First-principles data

* ordered Sc0.5Al0.5N [I-42d]: PET-MAD-S 1.6+D3(BJ) (machine-learned potential) unit cell volume (16 atoms) 195.2 Å³